* C15 ZrZn$_2$: the RPA on formation and cohesion (on r²SCAN's orbitals) cohesive energy by the RPA 3.00 eV per atom
* Hf$_3$ZrN (Cm, No. 8): the RPA on formation and cohesion (on r²SCAN's orbitals) cohesive energy by the RPA 6.69 eV per atom